Crystal & Space group & Theory & Remark & Result \\
\hline
HfZrTi2Nb2N6 & C2 & r²SCAN & - & conventional cell volume 257.9 Å³; number of atoms in the cell 24 \\
In4Sn3Pb & I-42m & GGA-PBEsol & - & conventional cell volume (16 atoms) 433.3 Å³ \\
Sc4Pd3Ga16 & P4/mmm & r²SCAN & - & conventional cell volume (23 atoms) 392.4 Å³ \\
WMoC & P3m1 & GGA-PBEsol & - & conventional cell volume (Z = 1) 36.90 Å³ \\
SrLa2MnO6 & P-1 & r2SCAN+U & - & conventional cell volume 543.2 Å³; number of atoms in the cell 40 \\
NaCaP & F-43m & PBEsol+D3 & - & conventional cell volume 299.1 Å³; number of atoms in the cell 12 \\
AlB2N2P & I-4m2 & GGA-PBEsol & - & conventional cell volume 111.7 Å³; number of formula units Z 2 \\
Hf3TiO8 & I-42m & revPBE & - & conventional cell volume 272.0 Å³; number of formula units Z 2 \\
Ta2Nb7 & C2/m & PET-MAD-S 1.6 (machine-learned potential) & - & conventional cell volume 328.2 Å³; number of atoms in the cell 18 \\
SrBiO2Cl & C2/m & r2SCAN+rVV10 & - & conventional cell volume 392.0 Å³; number of atoms in the cell 20 \\
Zr2Fe3Ni & R-3m & rVV10 & not the ground state & conventional cell volume (hexagonal axes, Z = 3) 257.7 Å³ \\
Cs4ErY3Se8 & R-3m & r2SCAN+rVV10 & - & conventional cell volume (hexagonal axes) 1525 Å³; number of atoms in the cell 48 \\
HfTi2VO8 & Cm & SevenNet-0 (machine-learned potential) & - & conventional cell volume 309.4 Å³; number of formula units Z 2; volume per atom 12.89 Å³ \\
RuSnSi2As5 & Pca21 & r2SCAN+rVV10 & - & conventional cell volume 739.8 Å³; number of atoms in the cell 36 \\
W2MoN3 & P3m1 & AM05 & - & conventional cell volume 138.3 Å³; number of formula units Z 2 \\
SiSTe & P21/c & r2SCAN+rVV10 & - & conventional cell volume 349.5 Å³; number of formula units Z 4; volume per atom 29.13 Å³ \\
MgHfIrAl & F-43m & PET-OMAD-S (machine-learned potential) & - & conventional cell volume 260.0 Å³; number of atoms in the cell 16; volume per atom 16.25 Å³ \\
Ta2O3Cl4 & Pnma & r²SCAN & - & conventional cell volume (Z = 4) 856.4 Å³ \\
B2 YRh & Pm-3m & GGA-PBEsol & - & conventional cell volume 38.67 Å³; number of atoms in the cell 2 \\
Ga3AlAs4 & R3m & LDA & - & conventional cell volume (hexagonal axes, 24 atoms) 531.5 Å³ \\
Nb4Be2C5 & P-3m1 & r²SCAN & - & conventional cell volume (11 atoms) 111.1 Å³; volume per atom 10.10 Å³ \\
Ca3Au2In & Cmmm & r²SCAN & - & conventional cell volume 600.5 Å³; number of formula units Z 4 \\
GaAl2PAs2 & I-4m2 & PBE+D3 & - & conventional cell volume (12 atoms) 268.6 Å³ \\
Sr2MgRuSi2 & P4/nmm & GGA-PBEsol & - & conventional cell volume 279.1 Å³; number of formula units Z 2 \\